DFT results

* α-gallium: PBEsol longest center-to-vertex distance in the Ga coordination polyhedron 2.759 Å